Task: estimate the Boltzmann equation in r²SCAN+rVV10, with Sb's mass set to 209 result for PbSb2Te4 [R-3m] (temperature: 300, mass of: Sb, mass: 209.0).
Answer: mean free path above which phonons carry half of the heat at room temperature (Boltzmann transport equation, r²SCAN, altered mass for one element) 10.2 nm